formula & symmetry & system & functional & remark & result \\
\hline
Cs$_2$CeNdS$_4$ & P$\bar{3}$m1 & - & r2SCAN+rVV10 & - & d$_{NN}$(Nd–S) 2.87 Å; d$_{NN}$(Ce–S) 2.88 Å; d$_{NN}$(Cs–S) 3.49 Å \\
Y$_3$Ru$_2$Au & P4/mmm & - & DFT (r2SCAN) & - & bare conduction-electron plasma energy E$_p$ 4.73 eV; lowest bare plasma energy over all polarisations 3.85 eV; lowest bulk plasmon energy 11.66 eV; −ε$_1$/ε$_2$ at 633 nm 0.10; solar absorptance of an opaque sample 40 %; light transmittance τ$_v$ of a 10 nm layer 32 % \\
ordered Mg$_{0.75}$Zn$_{0.25}$O & Cmmm & - & DFT (r2SCAN) & - & zinc 3d occupation number per atom 9.9; zinc 3d band centre (filled states only, valence band top at zero) -4.24 eV; oxygen 2p occupation number per atom 5.5; oxygen 2p band centre (filled states only, valence band top at zero) -2.22 eV \\
Ta$_2$CoAs & Amm2 & - & DFT (r2SCAN) & - & arsenic 4p occupation number per atom 3.7; arsenic 4p band centre (filled states only, Fermi level at zero) -5.43 eV \\
MgY$_3$C & Pm$\bar{3}$m & +2% uniaxial strain along [110] & hybrid DFT (HSE06) & - & frequency of the lowest Γ-point optical mode (negative values denote imaginary frequencies) 98.86 cm^-1 \\
Ba$_3$Ga$_2$SnGe & Imm2 & - & DFT (r2SCAN) & - & reflectance (λ = 450 nm) 45 %; reflectance (λ = 550 nm) 45 %; reflectance (λ = 633 nm) 42 %; reflectance (λ = 650 nm) 43 % \\
SrNiCuGe & R3m & - & DFT (r2SCAN) & - & DOS(E$_F$) 0.46 per eV per atom \\
KIrS$_2$(11$\bar{2}$0) & P$\bar{3}$m1 & 3.7 Å film & HSE12+SOC & - & calculated VBM–CBM gap 1.16 eV \\
Pt$_2$AgGe$_4$ & C2/m & - & DFT (r2SCAN) & - & real part of the dielectric function at 633 nm -9.5; Im(ε) at 633 nm 17 \\
Hf$_3$NbMn$_4$ & Pmmm & - & DFT (r2SCAN) & - & PDOS(E$_F$) of hafnium 5d orbitals per eV per atom of Hf 0.58; PDOS(E$_F$) of niobium 4d orbitals per eV per atom of Nb 0.56; PDOS(E$_F$) of manganese 3d orbitals per eV per atom of Mn 0.79 \\
InTeS & P2$_1$ & - & r2SCAN+rVV10 & - & magnetization M 0.00 μB per atom \\
TiPt2Se3Te3 & P3m1 & - & HSE06+D3(BJ) & - & calculated VBM–CBM gap 0.00 eV \\
ordered W$_{0.5}$Mo$_{0.5}$Si$_2$C$_3$ & P3m1 & - & RPA@r2SCAN & - & formation energy 0.12 eV atom⁻¹ \\
Cs$_3$IrO$_4$ & I4/mmm & - & HISS & - & calculated occupied-unoccupied gap 2.366 eV; maximum atom-resolved spin moment 0.855 μB \\
Re$_2$MoTe$_6$ & C2/m & at 4 GPa & r2SCAN+rVV10 & - & longest center-to-vertex distance in the Mo coordination polyhedron 3.383 Å; volumetric strain -7.909 % \\
GaTaO$_4$(010) & Cmmm & terminated by O over GaTaO$_2$ & DFT (r2SCAN) & - & specific surface energy 0.44 J m-2 \\
Nd7AsBr12 & R-3 & - & r2SCAN+rVV10 & - & PDOS(E$_F$) of neodymium 5d orbitals per eV per atom of Nd 0.42; PDOS(E$_F$) of arsenic 4s orbitals per eV per atom of As 0.00; PDOS(E$_F$) of arsenic 4p orbitals per eV per atom of As 0.016; PDOS(E$_F$) of bromine 4p orbitals per eV per atom of Br 0.029 \\
YBiFe$_2$O$_6$ & R3 & at 300 K & r2SCAN+U & - & ω at 50% κ$_{ph}$ accumulation 48 cm^-1; ω at 90% κ$_{ph}$ accumulation 172 cm^-1 \\
Ti$_2$CoPt & P4/mmm & - & DFT (r2SCAN) & - & reflectance (λ = 450 nm) 48 %; reflectance (λ = 550 nm) 51 %; reflectance (λ = 633 nm) 52 %; reflectance (λ = 650 nm) 53 % \\
InAs$_{0.0625}$P$_{0.9375}$/In$_{0.4375}$Al$_{0.5625}$As heterojunction, (001) orientation, at the in-plane lattice constant of InP & - & - & HSE06 with spin–orbit coupling & - & CBO (In$_{0.4375}$Al$_{0.5625}$As − InAs$_{0.0625}$P$_{0.9375}$) 0.338 eV; VBO (InAs$_{0.0625}$P$_{0.9375}$ − In$_{0.4375}$Al$_{0.5625}$As) -0.120 eV; calculated E$_g$(InAs$_{0.0625}$P$_{0.9375}$) 1.309 eV; calculated E$_g$(In$_{0.4375}$Al$_{0.5625}$As) 1.528 eV \\
CsMgScSe$_3$ & P2$_1$/m & - & r2SCAN+rVV10 & - & cesium 5p occupation number per atom 6.0; cesium 5p band centre (filled states only, valence band top at zero) -8.09 eV; scandium 3d occupation number per atom 1.6; selenium 4p occupation number per atom 5.1; selenium 4p band centre (filled states only, valence band top at zero) -1.80 eV \\
CsSi$_{21}$As$_3$ & Pm & - & DFT (r2SCAN) & - & formation energy -0.04 eV atom⁻¹ \\
Sr$_3$Ag$_2$Al$_7$ & R$\bar{3}$m & - & DFT (r2SCAN) & - & real part of the dielectric function at 633 nm -7.1; Im(ε) at 633 nm 19 \\
CsK$_2$Ho(PO$_4$)$_2$ & P$\bar{3}$m1 & valence-band holes & hybrid DFT (HSE06) & The holes are so heavy that they may hop rather than move in bands, which the calculation assumes & Seebeck coefficient at 600 K and a carrier concentration of 1e+18 cm⁻³ 842 μV K⁻¹; Seebeck coefficient at 600 K and a carrier concentration of 1e+19 cm⁻³ 644 μV K⁻¹; Seebeck coefficient at 600 K and a carrier concentration of 1e+20 cm⁻³ 445 μV K⁻¹; Seebeck coefficient at 600 K and a carrier concentration of 1e+21 cm⁻³ 246 μV K⁻¹ \\